First-principles data

DFT-r2SCAN run on SbNO (Cc) finished: unit cell volume = 242.9 Å³, number of atoms in the cell = 12
rev-vdW-DF2 run on BiScTe3 (R3m) finished: cell volume V (hexagonal axes) = 470.4 Å³, number of formula units Z = 3